{"compound": "GaTeCl", "space_group": "Pnnm", "system": "Te on Ga's site", "method": "DFT-HSE06", "charge-state transition level (0/−1) under the CBM [eV]": 1.23, "charge-state transition level (−1/−2) referenced to the VBM [eV]": 2.16, "charge-state transition level (−1/−2) under the CBM [eV]": 0.87, "charge-state transition level (−2/−3) referenced to the VBM [eV]": 2.75, "charge-state transition level (−2/−3) under the CBM [eV]": 0.28}
{"compound": "ZnInGaO4", "space_group": "R3m", "system": "Mn on Ga's site", "method": "r²SCAN with HSE06 band edges", "remark": "further charges may be stable", "charge-state transition level (+2/+1) under the CBM [eV]": 2.61, "charge-state transition level (+1/0) referenced to the VBM [eV]": 1.04, "charge-state transition level (+1/0) under the CBM [eV]": 1.97}
{"compound": "bixbyite indium sesquioxide", "system": "germanium replacing indium, site 8a: 0 0 0", "method": "r²SCAN with HSE06 band edges", "remark": "further charges may be stable", "charge-state transition level (+1/0) under the CBM [eV]": 0.03}